Computed values

With r2SCAN meta-GGA, we obtain for In2Ga2BAs5 (I-4m2) a unit cell volume (20 atoms) of 458.4 Å³.